At the DFT (PBEsol) level, PbRhO3 (P6_3/mmc) (fixed BaRhO3 cell) (remark: doubtful) shows a 193 nm extinction coefficient of 1.984.

According to r2SCAN meta-GGA, La2ScPt3Al4 (P-4m2) has an electric field gradient (EFG) Vzz at lanthanum nuclei of 10.6 ×10²¹ V/m², a (Vxx − Vyy)/Vzz at the La site of 0.76, a La NQCC (absolute value) of 52.8 MHz, a highest La NQR frequency of 10.6 MHz, an electric field gradient (EFG) Vzz at scandium nuclei of 0.54 ×10²¹ V/m² and a (Vxx − Vyy)/Vzz at the Sc site of 0.00.

At the r²SCAN+rVV10 level, La5In2Bi2 (Cmce) shows a DOS(EF) (with SOC) of 0.72 per eV per atom.

At the r²SCAN + SOC level, p-type transport in RbH5P2O8 (C2/c) (remark: The holes are so heavy that they may hop rather than move in bands, which the calculation assumes) shows a thermoelectric power at 600 K and a carrier density of 1e+18 cm⁻³ of 864 μV K⁻¹, a thermoelectric power at 600 K and a carrier density of 1e+19 cm⁻³ of 666 μV K⁻¹, a thermoelectric power at 600 K and a carrier density of 1e+20 cm⁻³ of 468 μV K⁻¹ and a thermoelectric power at 600 K and a carrier density of 1e+21 cm⁻³ of 269 μV K⁻¹.

At the r2SCAN meta-GGA level, TiCu2Zn (P4/mmm) shows a net spin moment of 0.24 μ_B/atom.

According to r²SCAN shifted to the HSE06 gap, Ca2LaBiO6 (P2_1/c) has a refractive index approximately perpendicular to (001) at a wavelength of 589 nm of 2.02, an index of refraction at 589 nm along a principal axis tilted 6° from a of 2.07 and a refractive index along the b axis at 589 nm of 2.08.

According to r²SCAN+rVV10, Pt2IrO6 (C2/m) (at T = 600 K) has a phonon frequency below which 50% of the heat is carried of 121 1/cm and a phonon frequency below which 90% of the heat is carried of 210 1/cm.

At the r2SCAN meta-GGA level, CoRh4ZnGa2 (P4/mmm) shows a mean atomic volume of 13.3 Å³ per atom.

According to a dielectric-dependent hybrid + SOC, the K0.5Na0.5SbO3/Ca0.5Pb0.5TiO3 heterojunction, coherently strained to (001)-oriented Ca0.5Pb0.5TiO3 (remark: this method failed a lab check: barrier for electrons) has an electron barrier from the first layer into the second layer of 1.715 eV.

At the r²SCAN+rVV10 level, RbBaDyBr6 (P-31c) shows an electron effective mass mn* (density of states) of 5.9 m_e, an effective density of states in the conduction band at room temperature of 3.6e+20 cm^-3, an energy separation to the next conduction band of 0.00 eV, a hole eff. mass of 3.4 m_e, a m*_DOS,h of 4.6 m_e and an effective density of states at the valence band edge at room temperature of 2.5e+20 cm^-3.

At the r²SCAN+U+rVV10 shifted to the HSE06 gap level, AgFe2Br6Cl2 (P-1) shows a theoretical absorption onset energy minus bandgap of 0.05 eV, an E_onset (direct absorption, α = 10/μm) of 1.36 eV, a linear absorption coefficient (direct transitions, 589 nm) of 7.3 per μm and a maximum theoretical PV efficiency for a 0.5-micrometer-thick absorber (direct absorption only) of 31.2 %.

At the r²SCAN + SOC level, Zr4V4Ni3Ru (Amm2) shows a Ru orbital magnetic moment (spin quantization axis along a) of -0.002 μB.